Simulation summary

| crystal | space group | theory | result | lab value |
|---|---|---|---|---|
| C8H10ClNO3 | P-1 | r2SCAN+rVV10 | shear modulus of elasticity 8.0 GPa; tensile modulus 21.3 GPa; Poisson ratio 0.32; volumetric mass density 1.56 g/cm3; bulk modulus B 15.0 GPa; elastic anisotropy (universal index) 13 | - |
| L12 PdCu3 | Pm-3m | PBEsol | shear modulus of elasticity 57 GPa; tensile modulus 154 GPa | - |
| Sr6CaY2O9 | P-31m | r2SCAN+rVV10 | shear modulus of elasticity 71 GPa; tensile modulus 177 GPa | - |
| Cr2TcO6 | P4_2/mnm | r2SCAN+U | shear modulus of elasticity 117 GPa; tensile modulus 301 GPa | - |
| MnSc2S4 | Fd-3m | r²SCAN | shear modulus of elasticity 30 GPa; tensile modulus 79 GPa | - |
| BaPdSnBi | Cmcm | r2SCAN+rVV10 | shear modulus of elasticity 23.0 GPa; tensile modulus 60.8 GPa; Poisson ratio 0.32; volumetric mass density 8.18 g/cm3; bulk modulus B 56.3 GPa; elastic anisotropy (universal index) 0.17 | - |
| NdCrS3 | Pnma | r²SCAN | shear modulus of elasticity 55 GPa; tensile modulus 139 GPa | - |
| Ti2O(PO4)2 | P-1 | r²SCAN | shear modulus of elasticity 19.5 GPa; tensile modulus 47.5 GPa; Poisson ratio 0.21; volumetric mass density 2.52 g/cm3; bulk modulus B 11.9 GPa; elastic anisotropy (universal index) 11 | - |
| SrBe13 | Fm-3c | r²SCAN | shear modulus of elasticity 120 GPa; tensile modulus 254 GPa; Poisson ratio 0.06; volumetric mass density 2.41 g/cm3; bulk modulus B 95.9 GPa; elastic anisotropy (universal index) 0.01 | density 2.378 g/cm³ (X-ray density) |
| CuZnS2 | R3m | r²SCAN | shear modulus of elasticity 28.8 GPa; tensile modulus 77.4 GPa; Poisson ratio 0.35; volumetric mass density 4.36 g/cm3; bulk modulus B 83.3 GPa; elastic anisotropy (universal index) 1.1 | - |
| Mn4CoAl5 | P4/mmm | r²SCAN | shear modulus of elasticity 83.1 GPa; tensile modulus 195 GPa; Poisson ratio 0.17; volumetric mass density 5.14 g/cm3; bulk modulus B 97.5 GPa; elastic anisotropy (universal index) 1.9 | - |
| Ca2NiTaO6 | P2_1/m | r2SCAN+U | shear modulus of elasticity 64.4 GPa; tensile modulus 170 GPa; Poisson ratio 0.32; volumetric mass density 6.02 g/cm3; bulk modulus B 160 GPa; elastic anisotropy (universal index) 1.8 | - |
| VRuIr6 | Pm-3m | r²SCAN | shear modulus of elasticity 234 GPa; tensile modulus 574 GPa | - |
| Ba2Ag3Ga | Imm2 | r²SCAN | shear modulus of elasticity 12.2 GPa; tensile modulus 33.1 GPa; Poisson ratio 0.35; volumetric mass density 6.23 g/cm3; bulk modulus B 35.2 GPa; elastic anisotropy (universal index) 0.39 | - |
| CaBe5P4 | P2_1/c | r²SCAN | shear modulus of elasticity 68 GPa; tensile modulus 161 GPa | - |
| InGeS3 | P-31m | r²SCAN | shear modulus of elasticity 14 GPa; tensile modulus 35 GPa | - |